Within r2SCAN+rVV10 shifted to the HSE06 gap, Na2Mg2BiAs in P4mm is found to have a calculated blueshift of the absorption onset from the bandgap of 0.15 eV, a direct absorption onset at α = 10 μm⁻¹ of 2.37 eV, an α_direct at λ = 589 nm of 6.2 per μm and an ideal solar cell efficiency for a 0.5 μm thick absorber with direct absorption only of 23.5 %.

GaMn3N in Pm-3m was studied in r2SCAN, where its imaginary part of the interband dielectric function at 0.5 eV equals 49, its imaginary part of the interband dielectric function at 0.75 eV equals 18, its imaginary part of the interband dielectric function at 1 eV equals 16, its imaginary part of the interband dielectric function at 1.25 eV equals 18, its imaginary part of the interband dielectric function at 1.5 eV equals 16 and its imaginary part of the interband dielectric function at 2 eV equals 14.